Crystal & Space group & Functional & Result \\
\hline
AgPtZn$_{2}$ & P4/mmm & r2SCAN+SOC & unit cell volume 59.58 Å³; number of formula units Z 1 \\
AuInNi$_{2}$ & P4/mmm & PET-OMat-S (machine-learned potential) & volume of the conventional unit cell 59.13 Å³; number of atoms in the cell 4 \\
KLi$_{2}$O$_{4}$V & I$\bar{4}$2m & DFT-PBEsol & cell volume (Z = 2) 197.3 Å³; volume per atom 12.33 Å³ \\
BiIO$_{2}$Zn & I4mm & AM05 & unit cell volume (10 atoms) 202.8 Å³ \\
C$_{6}$H$_{8}$N$_{2}$ & P2$_{1}$/c & r2SCAN+D3(BJ) & unit cell volume (32 atoms) 273.0 Å³ \\
Ca$_{2}$O$_{6}$RhZn & C2/m & PET-OMat-S (machine-learned potential) & volume of the conventional unit cell 238.6 Å³; number of formula units Z 2 \\
CrF$_{8}$H$_{2}$Na$_{2}$ & C2/m & r2SCAN+U & unit-cell volume (Z = 2) 281.3 Å³ \\
LaIr3 & R-3m & vdW-DF-cx & unit cell volume (hexagonal axes) 655.9 Å³; number of formula units Z 9; volume per atom 18.22 Å³ \\
AgAlCd$_{2}$Se$_{4}$ & I$\bar{4}$2m & r2SCAN+rVV10 & volume of the conventional unit cell 420.6 Å³; number of atoms in the cell 16 \\
HfO2 & P63/mmc & HSE06+D3 & conventional cell volume 74.88 Å³; number of formula units Z 2 \\
F$_{6}$HfLiRb & P312 & DFT-r2SCAN & cell volume (9 atoms) 151.4 Å³; volume per atom 16.82 Å³ \\
Mg$_{2}$Zn & P$\bar{6}$2m & PET-OMat-S (machine-learned potential) & unit cell volume (Z = 2) 118.0 Å³; volume per atom 19.66 Å³ \\
Mg5CdS2Se4 & P1 & DFT-PBEsol & cell volume 302.7 Å³; number of formula units Z 1 \\
Na3UO4 & P2/c & r2SCAN+U & unit cell volume (Z = 2) 217.9 Å³ \\
Ni$_{3}$PdSi$_{2}$ & P$\bar{3}$m1 & SevenNet-0 (machine-learned potential) & unit cell volume 71.10 Å³; number of formula units Z 1 \\
PbPt$_{5}$Si & P4/mmm & DFT-r2SCAN & cell volume V 115.1 Å³; number of formula units Z 1 \\
CdSSeZn & P3m1 & r2SCAN+rVV10 & unit cell volume (8 atoms) 189.4 Å³ \\
MgO$_{5}$Se$_{2}$ & Pbcn & r2SCAN+rVV10 & volume of the unit cell (Z = 4) 420.8 Å³; volume per atom 13.15 Å³ \\
O$_{4}$SiSn & Ima2 & DFT (LDA) & cell volume 558.2 Å³; number of formula units Z 4 \\
cubic Ag$_{2}$O & - & DFT-r2SCAN & cell volume 107.7 Å³; number of atoms in the cell 6 \\
MgTe$_{2}$Zn & R3m & DFT-r2SCAN & volume of the unit cell (hexagonal axes) 373.1 Å³; number of atoms in the cell 12 \\
CaKO$_{4}$PbRb & P2/m & DFT-r2SCAN & cell volume (8 atoms) 131.4 Å³ \\
KCeVCl6 & P-31c & r2SCAN+U+rVV10 & unit cell volume 528.7 Å³; number of formula units Z 2 \\
GaIn$_{2}$N$_{4}$Sc & R3m & DFT-PBEsol & volume of the unit cell (hexagonal axes, 24 atoms) 274.5 Å³; volume per atom 11.44 Å³ \\
ClHgI & P$\bar{4}$m2 & PBE+D3(BJ) & unit cell volume (Z = 2) 204.0 Å³ \\
GaTiZnZr & I$\bar{4}$m2 & DFT-PBEsol & unit cell volume (Z = 2) 131.8 Å³ \\
TiNiRh4Zn2 & P4/mmm & DFT-r2SCAN & unit cell volume (Z = 1) 106.7 Å³ \\
BiNiO$_{6}$Sr$_{2}$ & P2$_{1}$/c & r2SCAN+U & unit cell volume (Z = 2) 259.2 Å³ \\
Ga3AlP2As2 & R3m & DFT (LDA) & unit cell volume (hexagonal axes) 503.4 Å³; number of formula units Z 3 \\
Ir2RhAl3 & P4/mmm & DFT-r2SCAN & volume of the conventional unit cell 80.13 Å³; number of atoms in the cell 6 \\
Au$_{6}$C$_{8}$V$_{9}$W$_{3}$ & P31m & DFT-r2SCAN & cell volume V 317.2 Å³; number of atoms in the cell 26; volume per atom 12.20 Å³ \\
C$_{4}$Nb$_{2}$SiTi & P3m1 & r2SCAN+SOC & unit cell volume 103.4 Å³; number of formula units Z 1; volume per atom 12.93 Å³ \\